Calculated properties

## C8H18N2Te4 (C2/m, No. 12)
r2SCAN+D3(BJ) results
unit cell volume: 873.9 Å³
number of atoms in the cell: 64

## wurtzite GaP (P63mc)
PBEsol results
unit cell volume (4 atoms): 80.39 Å³

## Li5NCl2 (Immm, No. 71)
PET-OMAD-S+D3(BJ) (machine-learned potential) results
unit cell volume: 226.2 Å³
number of formula units Z: 2

## gadolinium mercury sulfide (Gd2HgS4) (I-42d, No. 122)
r²SCAN results
unit cell volume (Z = 4): 710.9 Å³